{"compound": "Y2RuAg2", "space_group": "I4/mmm", "method": "DFT-r2SCAN", "L* value": 76, "CIELAB a* (+ red, − green)": 2, "CIE b*": 9, "C* value in CIELAB color space": 9}
{"compound": "B1 InAs", "system": "biaxially strained by -2% in the (001) plane", "method": "DFT-r2SCAN", "lowest ω_opt(Γ) (< 0 if imaginary) [cm-1]": 90.33}
{"compound": "C3H7ClN8", "space_group": "P-1", "method": "r²SCAN+rVV10", "effective mass of electrons [m0]": 5.20}
{"compound": "orthorhombic Pt2CuAl intermetallic", "space_group": "Pmmm, #47", "method": "DFT-PBEsol", "computed electronic band gap [eV]": 0.0}
{"compound": "rhombohedral FeSnF6·6H2O", "space_group": "R-3, #148", "method": "r²SCAN+U+rVV10", "absolute local spin moment on Fe including SOC [μB]": 3.52, "net spin magnetisation including spin-orbit coupling [μB per formula unit]": 4.00}
{"compound": "orthorhombic HfRhSi2 (hafnium rhodium silicide)", "space_group": "Cmcm, #63", "method": "DFT-r2SCAN", "absorption cross section per particle volume (C_abs/V) for a small sphere immersed in water, 400 to 700 nm [μm²/μm³]": 16, "absorption cross section per particle volume (C_abs/V) for a small sphere immersed in water, 700 to 1350 nm [μm²/μm³]": 5.6}
{"compound": "Cs5Nb2S4Cl9", "space_group": "Immm", "method": "r²SCAN with spin–orbit coupling", "S (undoped, τ ∝ 1/DOS, 900 K) [μV K⁻¹]": 409}
{"compound": "Pm-3m YMg(100) on I-42d CaGeN2(001)", "method": "r²SCAN+rVV10", "remark": "this method failed a lab check: work of separation", "work of separation (WoS) [J/m2]": 3.31}
{"compound": "cubic CaCu3Sn4O12 (calcium copper tin oxide)", "space_group": "Im-3, #204", "method": "r²SCAN+U", "four-phonon scattering fraction for heat-carrying modes at 300 K from the Boltzmann transport equation with r2SCAN+U [%]": 17.9}
{"compound": "La2Ir4AuSb3", "space_group": "P-4m2", "method": "DFT-r2SCAN", "absorption cross section per particle volume (C_abs/V) for a small sphere immersed in water, 400 to 700 nm [μm²/μm³]": 14, "absorption cross section per particle volume (C_abs/V) for a small sphere immersed in water, 700 to 1350 nm [μm²/μm³]": 5.4}
{"compound": "monoclinic PdAu2Pb2 intermetallic", "space_group": "C2/c, #15", "method": "DFT-r2SCAN", "formation energy [eV per atom]": -0.1}
{"compound": "Sc7InS5", "space_group": "Cmcm", "method": "DFT-r2SCAN", "per-atom electron population of the occupied Sc(3d) states": 2.0, "occupied Sc 3d band center relative to the Fermi level [eV]": -2.85, "per-atom electron population of the occupied In(5s) states": 1.3, "occupied In 5s band center relative to the Fermi level [eV]": -5.81, "per-atom electron population of the occupied In(5p) states": 2.8, "occupied In 5p band center relative to the Fermi level [eV]": -1.82}
{"compound": "orthorhombic Na2FeO4 (sodium iron oxide)", "space_group": "Cmcm, #63", "method": "r²SCAN+U shifted to the HSE06 gap", "direct absorption edge (α = 1 μm⁻¹) [eV]": 3.38, "computed energy difference ΔE (absorption onset minus band gap) [eV]": 0.22, "direct absorption edge (α = 10 μm⁻¹) [eV]": 3.43, "α at 589 nm (direct transitions only) [per μm]": 0.00, "η_max of an ideal 0.5 μm thick solar cell (direct transitions only) [%]": 1.7}
{"compound": "monoclinic LiYMgMoO6", "space_group": "P2_1, #4", "method": "DFT-HSE06", "computed electronic band gap [eV]": 4.2}
{"compound": "CuAlSe2(110) on AlAs(110)", "method": "DFT-HSE06", "remark": "this method missed its lab check", "band offset CBM(CuAlSe2) − CBM(AlAs) [eV]": 0.12}
{"compound": "orthorhombic FeCoP2 (iron cobalt phosphide)", "space_group": "Pmn2_1, #31", "method": "DFT-r2SCAN", "Fe 3d PDOS at EF (states/eV/Fe atom)": 0.49, "Co 3d PDOS at EF (states/eV/Co atom)": 0.24, "P 3p PDOS at EF (states/eV/P atom)": 0.083}